We ran DFT-r2SCAN on Ca$_{2}$RuB$_{10}$ (Pbam) and found that its cell volume V (26 atoms) is 273.5 Å³.